Calculated properties

| crystal | space group | theory | calculated min. direct gap [eV] | calculated band gap including spin-orbit coupling [eV] | calculated direct gap E$_{g}$,dir with spin-orbit coupling included [eV] |
|---|---|---|---|---|---|
| LaP$_{2}$S$_{7}$Tl$_{2}$ | C2/m | DFT-HSE06 | 3.08 | 2.98 | 3.00 |